First-principles data

crystal; space group; case; theory; result
BiTeSe3; P21/m; at 1 GPa; r²SCAN; "longest Se bond length in the first coordination shell 3.294 Å; dilatation ΔV/V -4.034 %"
TeSe3O; P1; (001)-plane biaxial strain: -1.5%; GGA-PBEsol; "longest Se bond length in the first coordination shell 2.766 Å; out-of-plane strain normal to (001) 0.871 %"